First-principles data

r2SCAN meta-GGA run on orthorhombic AgS₃ThTl (No. 63) finished: modulus of elasticity in shear = 17 GPa, modulus of elasticity in tension = 44 GPa